{"compound": "Cr3 Si4(110) slab", "space_group": "No. 139", "system": "d_slab = 4.3 Å", "method": "r2SCAN", "net magnetic moment [μB per atom]": 0.27}
{"compound": "B2 Ca1 Ge1 O6", "space_group": "No. 148", "method": "r2SCAN", "net magnetic moment [μB per atom]": 0.00}